First-principles data

We ran r2SCAN+rVV10 with HSE06 band edges on Te vacancy in MgCd2ZnTe4 (I-4) and found that its ε(0/2+) − Ev is 0.83 eV, its Ec − ε(0/2+) is 1.31 eV, its ε(2-/0) − Ev is 1.93 eV and its Ec − ε(2-/0) is 0.22 eV.
When Mg3N2 (R3m) is calculated with r²SCAN, the magnetic moment per atom is 0.00 μB/atom.
We ran HSE on CaCu2F9(01-11) (P321) (outermost layer F, subsurface F and F, from the bulk band edges) (remark: The work function lies outside the usual range, so it may be wrong; The electron affinity lies outside the usual range, so it may be wrong) and found that its surface electron affinity is 8.30 eV.
When TiZnSn (Amm2) is calculated with r²SCAN, the plasma energy is 3.16 eV, the rms band velocity at the Fermi level is 3.83 ×10⁵ m/s, the ρλ is 19.9 ×10⁻¹⁶ Ω m², the plasma frequency along the direction where it is lowest is 2.56 eV, the largest principal plasma frequency is 3.54 eV and the resistivity × MFP along the best axis is 16.9 ×10⁻¹⁶ Ω m².
When BaCaAl2 (Cmcm) is calculated with r²SCAN, the electric field gradient (EFG) Vzz at barium nuclei is -2.74 ×10²¹ V/m², the Ba quadrupolar asymmetry parameter ηQ is 0.43, the Ba quadrupolar coupling magnitude is 15.6 MHz, the highest zero-field quadrupole resonance frequency of the Ba nuclei is 8.04 MHz, the electric field gradient (EFG) Vzz at calcium nuclei is 0.85 ×10²¹ V/m² and the Ca quadrupolar asymmetry parameter ηQ is 0.31.
We ran HSE06 + SOC on the AlxGa1−xSb (x = 0.625)/GaSb heterojunction on InAs(001) and found that its CBO (GaSb − Al0.625Ga0.375Sb) is -0.398 eV, its VBO (Al0.625Ga0.375Sb − GaSb) is -0.273 eV, its theoretical bandgap of Al0.625Ga0.375Sb is 1.282 eV and its theoretical bandgap of GaSb is 0.610 eV.
We ran GGA-PBEsol on Br6Na3V(100) (C2) (thickness t = 6.7 Å) (remark: doubtful: the cells may differ in a second way, such as a distortion that only some of them made, so their differences needn't come from the stated change) and found that its surface ionization potential is 5.10 eV.
When Ni2PdPt2Ru (P4/mmm) (biaxially strained by -2% in the (001) plane) is calculated with GGA-PBEsol, the density of states N(E) averaged over approximately EF ± 0.2 eV is 1.496 states/eV per atom, the spin polarisation of the electronic states near the Fermi level is -34.44 %, the largest local magnetic moment (spin contribution) is 0.543 Bohr magnetons, the total energy per atom referenced to zero strain is 12.06 meV atom⁻¹ and the mean in-plane stress σ∥ (positive = tensile) is -7.707 GPa.
When V3Mn2ReCo3Pt3 (P-1) (+0.75% biaxial strain in the (100) plane) is calculated with GGA-PBEsol (remark: doubtful), the lattice parameter along the a axis is 5.151 angstrom, the lattice parameter b is 5.264 angstrom, the c is 6.420 angstrom, the ρ is 13.30 g/cm³, the average nearest-neighbor distance is 2.567 angstrom and the minimum distance from Co to its nearest neighbors is 2.556 angstrom.
We ran r2SCAN+rVV10 on P63/mmc Ru(10-11) on Fm-3m Au(111) and found that its work of interfacial separation is 3.45 J/m2, its shortest interfacial contact distance is 2.68 angstrom and its work function difference (Ru minus Au) is -0.172 eV.
We ran r2SCAN+D3(BJ) on BBa3O3P (P63/mmc) and found that its highest zone-center phonon frequency of the computed cell is 1207 cm⁻¹.
When p-type conduction in As2S5 (C2/c) is calculated with HSE06 + SOC, the highest power factor normalised by the relaxation time at 300 K is 13 ×10¹⁰ W/(m K² s), the highest power factor normalised by the relaxation time at 600 K is 30 ×10¹⁰ W/(m K² s) and the highest power factor normalised by the relaxation time at 900 K is 45 ×10¹⁰ W/(m K² s).
When LaMgPd (P-62m) is calculated with r²SCAN, the relative increase in electrical resistivity with temperature at 300 K is 0.35 % per K, the volume resistivity at 77 K is 13 μΩ cm, the 300 K resistivity of a 8 nm line along the most conductive of the three axes is 57 μΩ cm, the current-weighted electron mean free path at 300 K is 3.5 nm, the Drude momentum relaxation time at 300 K is 8.0 fs and the electronic thermal conductivity LσT at 300 K (Wiedemann–Franz) is 11 W/m·K.
When MoSiW (Pmmn) is calculated with GGA-PBEsol, the density of states N(E) averaged over approximately EF ± 0.2 eV is 0.474 states/eV per atom, the GH is 129.7 GPa, the Young's modulus (Voigt–Reuss–Hill average) is 332.9 GPa, the unscreened plasma energy averaged over polarisation directions is 4.010 eV, the bulk resistivity × MFP, directional mean is 15.06 10⁻¹⁶ Ω m² and the Poisson's ratio (Hill) is 0.284.
When CsHf3Te3(11-20) (P63/m) is calculated with r2SCAN+rVV10, the γ_surf is 0.28 J/m2.
We ran r²SCAN on CoCuZr6 (I4/mmm) and found that its imaginary part of the interband dielectric function at 3 eV is 15 and its imaginary part of the interband dielectric function at 5 eV is 9.1.